DFT results

PET-OMat-S (machine-learned potential) predicts that CHfNNb (P3m1) has a cell volume V of 46.38 Å³, a number of formula units Z of 1 and a volume per atom of 11.60 Å³.

PBE predicts that In6P2NAs3 (P31m) has a cell volume V (Z = 1) of 309.9 Å³.

TPSS predicts that GeSn (P2/c) has a cell volume V of 93.48 Å³ and a number of formula units Z of 2.

r2SCAN gives BCaNRu (P4/nmm) a cell volume V (8 atoms) of 103.7 Å³.

LDA predicts that CuAu-ordered InGaP2 (P-4m2) has a cell volume V of 88.95 Å³, a number of formula units Z of 1 and a volume per atom of 22.24 Å³.

PBEsol gives AgW$_{7}$ (Cmmm) a cell volume V (Z = 2) of 252.8 Å³.

r2SCAN gives BNiV (Cmcm) a cell volume V (Z = 4) of 113.6 Å³.

r2SCAN gives MnMo$_{5}$ (Cmmm) (remark: not the ground state) a cell volume V of 183.6 Å³, a number of atoms in the cell of 12 and a volume per atom of 15.30 Å³.